Computed values

We ran DFT (r2SCAN) on LaCeBeN3 (P2_1/m) and found that its avg. Bader vol. (La) is 19.4 Å3, its avg. Bader vol. (Ce) is 17.3 Å3, its avg. Bader vol. (Be) is 1.6 Å3 and its avg. Bader vol. (N) is 16.3 Å3.
When EuBiVO5 (P-1) is calculated with DFT (r2SCAN), the avg. Bader vol. (Eu) is 17.1 Å3, the avg. Bader vol. (Bi) is 20.8 Å3, the avg. Bader vol. (V) is 7.8 Å3 and the avg. Bader vol. (O) is 15.5 Å3.
When WMoCr (Amm2) is calculated with DFT (r2SCAN), the avg. Bader vol. (W) is 16.7 Å3, the avg. Bader vol. (Mo) is 15.3 Å3 and the avg. Bader vol. (Cr) is 11.3 Å3.
We ran DFT (r2SCAN) on Zr2MoCu (Fm-3m) and found that its avg. Bader vol. (Zr) is 15.2 Å3, its avg. Bader vol. (Mo) is 23.9 Å3 and its avg. Bader vol. (Cu) is 17.5 Å3.
We ran r2SCAN+U on KPu(SO4)2 (P-1) and found that its avg. Bader vol. (K) is 18.0 Å3, its avg. Bader vol. (Pu) is 18.0 Å3, its avg. Bader vol. (S) is 3.4 Å3 and its avg. Bader vol. (O) is 14.4 Å3.
We ran r2SCAN+rVV10 on K3NaNp3Se8 (R-3m) and found that its avg. Bader vol. (K) is 22.1 Å3, its avg. Bader vol. (Na) is 9.3 Å3, its avg. Bader vol. (Np) is 20.6 Å3 and its avg. Bader vol. (Se) is 39.6 Å3.
We ran DFT (r2SCAN) on Sr2Ir3In5 (Cmc2_1) and found that its avg. Bader vol. (Sr) is 17.8 Å3, its avg. Bader vol. (Ir) is 27.8 Å3 and its avg. Bader vol. (In) is 21.4 Å3.
We ran DFT (r2SCAN) on MgTiRh2 (Fm-3m) and found that its avg. Bader vol. (Mg) is 4.9 Å3, its avg. Bader vol. (Ti) is 9.5 Å3 and its avg. Bader vol. (Rh) is 21.8 Å3.
We ran r2SCAN+rVV10 on VSe3 (P2_1/m) and found that its avg. Bader vol. (V) is 10.0 Å3 and its avg. Bader vol. (Se) is 24.9 Å3.
When Li3Hg2Tl (P4/mmm) is calculated with DFT (r2SCAN), the avg. Bader vol. (Li) is 3.7 Å3, the avg. Bader vol. (Hg) is 33.1 Å3 and the avg. Bader vol. (Tl) is 35.1 Å3.
When Sr5O4 (I4/m) is calculated with DFT (r2SCAN), the avg. Bader vol. (Sr) is 19.4 Å3 and the avg. Bader vol. (O) is 18.1 Å3.
When Rb2Gd4Ag4S9 (C2/m) is calculated with DFT (r2SCAN), the avg. Bader vol. (Rb) is 27.2 Å3, the avg. Bader vol. (Ag) is 20.3 Å3, the avg. Bader vol. (Gd) is 16.9 Å3 and the avg. Bader vol. (S) is 28.9 Å3.